Computed values

CdHgTe<sub>2</sub> (space group #8) was studied in r2SCAN+rVV10 and r2SCAN, where its band center of the strongest IR absorption equals 117 cm⁻¹, its integrated intensity of the strongest infrared absorption band equals 134 km/mol, its total IR intensity equals 525 km/mol and its highest polar longitudinal optical phonon frequency equals 157 cm⁻¹.

Mn6O7F5 (space group Cm) was studied in r2SCAN+U and HSE06, where its band center of the strongest IR absorption equals 642 cm⁻¹, its integrated intensity of the strongest infrared absorption band equals 4764 km/mol, its total IR intensity equals 13026 km/mol and its highest polar longitudinal optical phonon frequency equals 832 cm⁻¹.

B<sub>2</sub>H<sub>10</sub>In<sub>2</sub>N<sub>2</sub>O<sub>18</sub>P<sub>4</sub> (space group #2) was studied in r²SCAN, where its band center of the strongest IR absorption equals 1088 cm⁻¹, its integrated intensity of the strongest infrared absorption band equals 3508 km/mol, its total IR intensity equals 31484 km/mol and its highest polar longitudinal optical phonon frequency equals 3623 cm⁻¹.

Within r2SCAN+U and HSE06, tetragonal nickel chromite is found to have a band center of the strongest IR absorption of 469 cm⁻¹, an integrated intensity of the strongest infrared absorption band of 1847 km/mol, a total IR intensity of 4507 km/mol and a highest polar longitudinal optical phonon frequency of 711 cm⁻¹.

La<sub>3</sub>O<sub>24</sub>Y<sub>13</sub> (space group #5) was studied in r²SCAN, where its band center of the strongest IR absorption equals 344 cm⁻¹, its integrated intensity of the strongest infrared absorption band equals 3659 km/mol, its total IR intensity equals 34334 km/mol and its highest polar longitudinal optical phonon frequency equals 608 cm⁻¹.

Within r2SCAN+rVV10 and r2SCAN, germanium monosulfide (space group #44) is found to have a band center of the strongest IR absorption of 224 cm⁻¹, an integrated intensity of the strongest infrared absorption band of 331 km/mol, a total IR intensity of 771 km/mol and a highest polar longitudinal optical phonon frequency of 339 cm⁻¹.

C<sub>18</sub>H<sub>32</sub>MnN<sub>2</sub>O<sub>8</sub>P<sub>2</sub> (space group #2) was studied in r2SCAN+rVV10 and HSE06, where its band center of the strongest IR absorption equals 2735 cm⁻¹, its integrated intensity of the strongest infrared absorption band equals 7499 km/mol, its total IR intensity equals 23448 km/mol and its highest polar longitudinal optical phonon frequency equals 3532 cm⁻¹.

Within r²SCAN, Tm2CdS4 (space group Fd-3m) is found to have a band center of the strongest IR absorption of 190 cm⁻¹, an integrated intensity of the strongest infrared absorption band of 1934 km/mol, a total IR intensity of 2918 km/mol and a highest polar longitudinal optical phonon frequency of 327 cm⁻¹.

Within r2SCAN+rVV10 and r2SCAN, FInO<sub>3</sub>Te (space group #14) is found to have a band center of the strongest IR absorption of 485 cm⁻¹, an integrated intensity of the strongest infrared absorption band of 726 km/mol, a total IR intensity of 3756 km/mol and a highest polar longitudinal optical phonon frequency of 734 cm⁻¹.

BaVF5 (space group C2/c) was studied in r2SCAN+U and HSE06, where its band center of the strongest IR absorption equals 537 cm⁻¹, its integrated intensity of the strongest infrared absorption band equals 820 km/mol, its total IR intensity equals 2334 km/mol and its highest polar longitudinal optical phonon frequency equals 671 cm⁻¹.

C<sub>2</sub>H<sub>12</sub>F<sub>6</sub>N<sub>2</sub>O<sub>6</sub>P<sub>2</sub>U<sub>2</sub> (space group #2) was studied in r2SCAN+rVV10 and HSE06, where its band center of the strongest IR absorption equals 1054 cm⁻¹, its integrated intensity of the strongest infrared absorption band equals 2172 km/mol, its total IR intensity equals 16062 km/mol and its highest polar longitudinal optical phonon frequency equals 3411 cm⁻¹.

Within r²SCAN, Ho3CuSnS7 (space group P63) is found to have a band center of the strongest IR absorption of 203 cm⁻¹, an integrated intensity of the strongest infrared absorption band of 1171 km/mol, a total IR intensity of 4513 km/mol and a highest polar longitudinal optical phonon frequency of 399 cm⁻¹.

Ba<sub>2</sub>S<sub>5</sub>ScY (space group #36) was studied in r2SCAN+rVV10 and r2SCAN, where its band center of the strongest IR absorption equals 198 cm⁻¹, its integrated intensity of the strongest infrared absorption band equals 564 km/mol, its total IR intensity equals 4402 km/mol and its highest polar longitudinal optical phonon frequency equals 409 cm⁻¹.

Al<sub>2</sub>GeLa<sub>6</sub>S<sub>14</sub> (space group #143) was studied in r²SCAN, where its band center of the strongest IR absorption equals 252 cm⁻¹, its integrated intensity of the strongest infrared absorption band equals 1213 km/mol, its total IR intensity equals 12073 km/mol and its highest polar longitudinal optical phonon frequency equals 495 cm⁻¹.

titanium(IV) carbonate (space group #14) was studied in r²SCAN, where its band center of the strongest IR absorption equals 1431 cm⁻¹, its integrated intensity of the strongest infrared absorption band equals 5482 km/mol, its total IR intensity equals 19970 km/mol and its highest polar longitudinal optical phonon frequency equals 1656 cm⁻¹.

Within PBEsol+U, BaEu<sub>2</sub>O<sub>5</sub>Pt (space group #117) is found to have a band center of the strongest IR absorption of 592 cm⁻¹, an integrated intensity of the strongest infrared absorption band of 1591 km/mol, a total IR intensity of 7235 km/mol and a highest polar longitudinal optical phonon frequency of 692 cm⁻¹.